Q: What does derived from G0W0 with the Bethe-Salpeter equation (from r2SCAN) give for CsPH2 in Cmcm, #63?
A: The computed absolute offset of the optical energy gap from 3.1 eV is 0.08 eV.